Calculated properties

Rb2NaFeOF5 (I4mm) | r2SCAN+U | ab-plane hole mass 22 mₑ | mh* (∥ c) 17 mₑ
barium strontium protactinium oxide (Ba3SrPa2O9) (C2) | DFT (r2SCAN) | effective mass of holes at an angle of 3° to [101] 1.4 mₑ | hole effective mass along the b axis 5.0 mₑ | effective mass of holes at an angle of 21° to [10−1] 5.6 mₑ
C6H4N6 (P21/c) | r2SCAN+rVV10 | hole band mass in a direction inclined at 14° to [100] 2.7 mₑ | mh at 14° to the (001) plane normal 5.1 mₑ | hole effective mass along the b axis 12 mₑ
lithium yttrium plutonium sulfide (Li4YPu3S8) (R-3m) | DFT (r2SCAN) | ab-plane hole mass 27 mₑ
CaBr2·6H2O (P321) | r2SCAN+rVV10 | mh* (∥ c) 0.54 mₑ
C10H11F4N3O6 (C2) | r2SCAN+rVV10 | hole effective mass along the b axis 4.2 mₑ
rubidium promethium actinium telluride (Rb3Pm2AcTe6) (C2/m) | r2SCAN+rVV10 | mh* along a 0.48 mₑ | hole effective mass along the b axis 0.48 mₑ | mh* (⊥ ab plane) 2.4 mₑ
potassium cobalt sulfide (K2Co3S4) (Fmmm) | DFT (r2SCAN) | hole effective mass along the b axis 3.5 mₑ | mh* along a 6.7 mₑ | mh* (∥ c) 45 mₑ